Task: estimate the r²SCAN result for GaCo2Ca2Si3 (space group Amm2).
Answer: cell volume V 273.9 Å³ and number of formula units Z 2

Task: estimate the r²SCAN+rVV10 result for HoMnO3 (space group P63cm).
Answer: cell volume V 361.8 Å³ and number of atoms in the cell 30

Task: estimate the r²SCAN result for ScFe (space group C2/m).
Answer: cell volume V 2650 Å³ and number of formula units Z 78

Task: estimate the GGA-PBEsol result for In2Co (space group Fddd).
Answer: cell volume V 847.7 Å³ and number of formula units Z 16

Task: estimate the HSE12s result for Ir2RuW (space group I-4m2).
Answer: cell volume V 112.5 Å³ and number of atoms in the cell 8

Q: What does r²SCAN give for Hg2SrF8 (space group I422)?
A: The cell volume V is 365.9 Å³ and the number of atoms in the cell is 22.

Task: estimate the SevenNet-l3i5+D3(BJ) (machine-learned potential) result for GaInSe2 (space group P-6m2).
Answer: cell volume V 217.9 Å³, number of formula units Z 2 and volume per atom 27.24 Å³

Task: estimate the GGA-PBEsol result for cubic perovskite MoBaO3.
Answer: cell volume V (5 atoms) 64.76 Å³

Q: What does vdW-DF3-opt2 give for NiHfSi3 (space group Cmmm)?
A: The cell volume V (Z = 4) is 296.0 Å³.

Q: What does r²SCAN+SOC give for MoWZrTa (space group P4mm)?
A: The cell volume V is 70.64 Å³ and the number of atoms in the cell is 4.

Q: What does r²SCAN give for Rb4WO5 (space group Cm)?
A: The cell volume V is 447.4 Å³ and the number of formula units Z is 2.

Q: What does r²SCAN give for Cd2MgSSe2 (space group Imm2)?
A: The cell volume V (Z = 2) is 320.5 Å³ and the volume per atom is 26.71 Å³.